r²SCAN run on HfRh2Ga [I4/mmm] finished: conventional cell volume = 122.2 Å³, number of atoms in the cell = 8
WC run on trigonal PbH2CdO2Cl2 [P3m1] finished: volume of the unit cell (8 atoms) = 128.0 Å³, volume per atom = 15.99 Å³
PBEsol run on bcc In finished: unit cell volume (2 atoms) = 51.57 Å³
CHGNet 0.3.0 (machine-learned potential) run on L12 Ni3Ge [Pm-3m] finished: cell volume = 45.44 Å³, number of atoms in the cell = 4